DFT results

- UPS (Pmma): DFT-r2SCAN (remark: the magnetic order is undecided) net moment 2.59 μB/formula unit
- Mg4In (P21/m): DFT-r2SCAN net moment 0.00 μB/formula unit
- CaHfO3 (P42mc): DFT-r2SCAN net moment 0.00 μB/formula unit
- CsTa16C8P4S8 (P-6m2): DFT-r2SCAN net moment 0.00 μB/formula unit
- NaSr6O6F (R-3): DFT-PBEsol net moment 0.00 μB/formula unit
- DyMnSi (Pnma): DFT-r2SCAN (remark: 4f moments left out) net moment 0.00 μB/formula unit
- KGd3O2NBr3 (Fmmm): r2SCAN+rVV10 net moment 0.00 μB/formula unit
- BaRh4Ge4 (I4/m): DFT-r2SCAN net moment 0.00 μB/formula unit
- PdZr2O5 (Cmmm): DFT-r2SCAN net moment 0.00 μB/formula unit
- AlPO4 (P21): r2SCAN+rVV10 net moment 0.00 μB/formula unit
- Na2Be2AsP (Pmma): DFT-r2SCAN net moment 0.00 μB/formula unit
- Li3CuU2Se6 (P-1): DFT-r2SCAN net moment 4.00 μB/formula unit
- rhombohedral perovskite LaCoO3: WC (remark: other calculations of this phase find no net moment) net moment 1.51 μB/formula unit
- SrNi2Mn2O8 (R-3): PBE+U net moment 0.00 μB/formula unit
- Nd2TeS2 (P-3m1): DFT-PBE (remark: 4f moments left out) net moment 0.00 μB/formula unit
- LaTiO (P4/nmm): rVV10 (remark: another spin order may be lower) net moment 0.73 μB/formula unit
- Co2NiCu (I-4m2): DFT-PBEsol (remark: another spin order may be lower) net moment 3.85 μB/formula unit
- O3-type NaVS2: DFT-r2SCAN net moment 2.0 μB/formula unit
- TaMo2 (Cmcm): DFT-r2SCAN net moment 0.00 μB/formula unit
- CsPt3In4Ga (P6/mmm): r2SCAN+rVV10 net moment 0.00 μB/formula unit
- HfFe4Ir (F-43m): DFT-r2SCAN net moment 10.5 μB/formula unit
- L21 ScNi2Al: DFT-r2SCAN net moment 0.00 μB/formula unit
- CrVO2(OH)2 (Pm): r2SCAN+rVV10 net moment 0.00 μB/formula unit
- Rb4CuF7 (C2/m): DFT-r2SCAN net moment 0.00 μB/formula unit